DFT results

H3 I1 Li4 O3 (P2₁/m, monoclinic) was studied in r²SCAN, where its calculated band gap equals 5.0 eV.